Calculated properties

r2SCAN gives MgCrAu6 [P4/mmm] an ε_2^inter(3 eV) of 8.9 and an ε_2^inter(5 eV) of 5.0. r²SCAN+U gives Cr1 Ga1 Li1 O4 [C2/c] an effective density of states for holes at room temperature of 4.8e+20 per cm³, a VB1–VB2 splitting in the spin channel of the VBM of 0.00 eV and a splitting between the highest spin-up and highest spin-down valence states of 0.74 eV.